1. Sn₄La₅ (Pnma, No. 62): r²SCAN mass per unit volume 6.40 g/cm3, E_hull (compound itself excluded from the hull) -1 meV/atom, E_coh 4.56 eV/atom, DOS at the Fermi level 0.32 per eV per atom
2. Fe₄PbSr₆O₁₀Br₄Cl₂ (P4̄m2, No. 115): r2SCAN+U mass per unit volume 4.71 g/cm3, E_hull (compound itself excluded from the hull) 33 meV/atom
3. 42.2La₂O₃·43.8HfO₂·14.1Al₂O₃ glass: r2SCAN+rVV10 (remark: a learned potential made the glass) mass density ρm 6.688 g/cm3, E 102 GPa, cation coordination number (mean) 6.23, average bond length 2.290 Å, formation energy per atom -3.66 eV/atom
4. WHf₂Se₂Te₄ (P3m1, No. 156): r2SCAN+rVV10 mass per unit volume 8.290 g/cm3, mean nearest-neighbour (NN) spacing 2.758 Å, lattice constant a 3.750 Å, mean distance between the tungsten site and the 6 closest atoms 2.758 Å